[HSE06 + spin-orbit coupling] lithium indate in I41/amd, #141, free holes: Seebeck coefficient S at T = 300 K and doping concentration 1e+18 cm⁻³ = 669 uV/K, Seebeck coefficient S at T = 300 K and doping concentration 1e+19 cm⁻³ = 470 uV/K, Seebeck coefficient S at T = 300 K and doping concentration 1e+20 cm⁻³ = 273 uV/K, Seebeck coefficient S at T = 300 K and doping concentration 1e+21 cm⁻³ = 87 uV/K
[r²SCAN+rVV10] TiMoSe2Te2 in P3m1, +2.4% biaxial strain in the (0001) plane: cell parameter a = 3.602 Å, unit-cell parameter c = 13.30 Å, ρ = 6.187 g/cc, avg. NN distance r_NN = 2.640 Å, minimum first-shell distance around Se = 2.555 Å, longest center-to-vertex distance in the Se coordination polyhedron = 2.589 Å
[r²SCAN+rVV10] Pm-3n Nb3Ge(100) on Fd-3m YIr2(110), fit 3: ideal work of separation = 4.76 J m-2, shortest nearest-neighbor distance across the interface = 2.38 Å, contact potential V_c = -0.853 eV
[r²SCAN+U] Ra2NiTaO6 (radium nickel tantalum oxide) in Fm-3m, #225: Ni local moment = 1.56 Bohr magnetons, Ta local moment = 0.03 Bohr magnetons, O local moment = -0.10 Bohr magnetons
[DFT (r2SCAN)] AgMo6Te6 (silver molybdenum telluride) in C2/m, #12, Ag 3d XPS peak, reference: silver, in space group 225: electron binding energy with the Fermi level taken as zero = 368.01 eV, chemical shift of the core level = -0.29 eV, initial-state CLS = -0.68 eV, relaxation contribution to the binding energy shift = 0.39 eV
[r²SCAN+rVV10] Sr9Bi3N2 (strontium bismuth nitride) in P-3m1, #164 (remark: metallic, and in good metals electrons carry most of the heat): Pugh ratio (K/G) = 1.43, longitudinal sound velocity v_L = 3.58 km/s, speed of sound (transverse waves) = 2.15 km/s, average speed of sound = 2.38 km/s, Θ_D = 225 K, κ_min = 0.44 W m⁻¹ K⁻¹
[DFT (r2SCAN)] Na2CuSi4O10 in P-1, #2: magnetization M = 0.0 μ_B/atom
[DFT (PBEsol)] HfNiAs in P63/mmc: cell parameter a = 3.854 Å, unit-cell parameter c = 7.146 Å, ρ = 11.28 g/cc, avg. NN distance r_NN = 2.435 Å
[r²SCAN+rVV10 shifted to the HSE06 gap] GeBrF in P21/m: refractive index at 589 nm normal to the bc plane = 1.94, n_b(589 nm) = 2.14, refractive index for 589 nm light polarised parallel to the c-axis = 2.47
[r²SCAN+rVV10] SnP2Se6 in R3: calculated band-gap energy = 0.9 eV
[DFT (r2SCAN)] NaBC in P63/mmc, #194, +3% biaxial strain in the (0001) plane, other dimensions held: lowest optical phonon frequency at Γ (imaginary shown as negative) = 158.5 cm^-1, orientationally averaged electronic relative permittivity ε_r,∞ = 8.047, direction-averaged n(0) = 2.837
[r²SCAN+rVV10] Rb3BrF2 in Immm: distance between the nearest rubidium and fluorine atoms = 2.68 Å, distance between the nearest rubidium and bromine atoms = 3.53 Å
[r²SCAN+rVV10 with HSE06 band edges] K3AlP2 (potassium aluminum phosphide) in P-1, #2, Al self-interstitial (Al(i)), in the growth that favours it most: charge-state +1 formation energy (E_F at the VB maximum) = 1.05 eV
[DFT (r2SCAN)] Ca2MgAu3 intermetallic in P-3m1, #164: formation energy = -0.7 eV atom⁻¹
[r²SCAN+U] TlBiMnF6 (thallium bismuth manganese fluoride) in P-31c, #163: average net Bader charge per Tl atom = 0.91 e, average net Bader charge per Bi atom = 2.23 e, average net Bader charge per Mn atom = 1.65 e, average net Bader charge per F atom = -0.80 e
[r²SCAN+rVV10] Ba2OTe in P4/nmm, #129, at 300 K: phonon frequency below which 50% of the heat is carried for a grain size of 100 nm = 54 cm^-1, phonon frequency below which 90% of the heat is carried for a grain size of 100 nm = 121 cm^-1